First-principles data

Calculations on the cesium uranium osmium oxide CsUOsO$_{6}$ (Imma) with r²SCAN yield a sizes of spin moments (with spin-orbit coupling, Os) of 0.94 μB and a net spin moment (with spin-orbit coupling) of 0.07 μB per formula unit.

Calculations on the Mg-Hf-Au compound Mg$_{2}$HfAu$_{3}$ (P4/mmm) with r²SCAN yield a sizes of spin moments (with spin-orbit coupling, Hf) of 0.31 μB.

With r²SCAN, we obtain for the Sc-Co-Ru-Sn compound Sc$_{3}$CoRu$_{2}$Sn$_{3}$ (P$\bar{6}$2m) a sizes of spin moments (with spin-orbit coupling, Co) of 0.97 μB and a net spin moment (with spin-orbit coupling) of 1.12 μB per formula unit.

Calculations on the Co-Ir-Pt compound Co$_{2}$IrPt (R$\bar{3}$m) with r²SCAN yield a sizes of spin moments (with spin-orbit coupling, Co) of 2.11 μB, a sizes of spin moments (with spin-orbit coupling, Ir) of 0.49 μB, a sizes of spin moments (with spin-orbit coupling, Pt) of 0.30 μB and a net spin moment (with spin-orbit coupling) of 4.72 μB per formula unit.